First-principles data

orthorhombic InAsS3 (space group Cmc21), In vacancy / hybrid DFT (HSE06) / triple donor level (3+/2+) above Ev: 0.15 eV / triple donor level (3+/2+) below Ec: 1.35 eV / double donor level (2+/1+) above Ev: 0.52 eV / double donor level (2+/1+) below Ec: 0.97 eV / transition level (1+/3-) above Ev: 0.60 eV / transition level (1+/3-) below Ec: 0.89 eV